First-principles data

compound	functional	RPA correction to ΔE relative to the starting polymorph [meV per atom]	energy with respect to the starting phase in the random-phase approximation [meV per atom]
strontianite (strontium carbonate)	the RPA on two polymorphs	0.0	0.0